{"compound": "InCu2Y2", "space_group": "P4/mbm", "method": "DFT (r2SCAN)", "plasma energy ħω_p along a [eV]": 3.3, "c-axis plasma frequency [eV]": 5.0}
{"compound": "InNi2Sc2", "space_group": "P4/mbm", "method": "DFT (r2SCAN)", "plasma frequency [eV]": 3.4, "root-mean-square Fermi velocity [×10⁶ m/s]": 0.41, "logarithmic average phonon frequency ω_log [meV]": 16, "root-mean-square phonon energy ħω_2 weighted by electron–phonon coupling [meV]": 19, "λ⟨(ħω)²⟩ [meV²]": 98, "phonon energy at which the cumulative electron-phonon coupling λ(ω) reaches half its total [meV]": 15}
{"compound": "Th2Pd", "space_group": "I4/mcm", "method": "PBEsol+SOC", "plasma energy ħω_p along a [eV]": 3.2, "c-axis plasma frequency [eV]": 3.5}
{"compound": "Al5Ru6Nb", "space_group": "Immm", "method": "DFT (r2SCAN)", "plasma frequency [eV]": 4.2, "root-mean-square Fermi velocity [×10⁶ m/s]": 0.38, "density of states at the Fermi level for both spins [per eV per atom]": 0.65, "electron–phonon coupling constant λ": 0.29, "transport electron-phonon coupling constant": 0.30, "phonon energy at 50% of the integrated transport EPC strength λtr [meV]": 21}